Simulation summary

compound; symmetry; case; method; remark; defect formation energy [eV]
Ga2Al4O9; P3c1; neutral O vacancy, O-rich; r2SCAN; -; 5.87
Sr3CuIrO6; C2/c, No. 15; neutral vacant Sr site (VSr), 8f site at (0.19, 0.42, 0.38), Sr-rich conditions; r2SCAN; -; 5.94
NbCl2I2; Immm, No. 71; neutral I antisite on the Cl site (ICl), supercell size: 40 atoms, reference: pure elements; rVV10; -; 1.07
hexagonal Laves phase TaV2; -; neutral vacant Ta site (Va_Ta), tantalum-rich, 36 atoms/cell; PET-MAD-S 1.6 (machine-learned potential); -; 5.60
cementite-type Fe3B; -; neutral vacant B site (VB), boron chemical potential at its upper limit; r2SCAN; -; 1.75
Sr2MgPt4Ga3; P-4m2; neutral Ga vacancy (8-fold site), 40-atom cell, from the pure elements; PBEsol; -; 1.90
Ir3Ni; P-6m2, No. 187; neutral Ni antisite on the Ir site (NiIr) (next to 12 Ir), iridium-rich, 36 atoms/cell; vdW-DF2; doubtful: it includes the strain energy of another functional's geometry; -1.70
Zr6NiGa2; P-62m, No. 189; neutral vacant Zr site (VZr) (14-fold site), supercell size: 27 atoms, reference: pure elements; PBEsol; -; 2.89
Ba12V4O19; C2/m, No. 12; neutral vacant O site (Va_O), oxygen chemical potential at its upper limit; r2SCAN; -; 5.55
Ti3Pd2Al2; R-3m, No. 166; neutral C interstitial (C_i), supercell size: 28 atoms, reference: pure elements; PET-OMat-S (machine-learned potential); -; 0.41
Ba2ScTaO6; P4/mmm; neutral Sc-on-Ta antisite, 40-atom cell, from the pure elements; MACE-MPA-0 (machine-learned potential); -; 2.32
CrRh4Ga3; R-3m, No. 166; neutral vacant Rh site (VRh) (14-fold site), supercell size: 32 atoms, reference: pure elements; PET-OMat-S (machine-learned potential); -; 1.48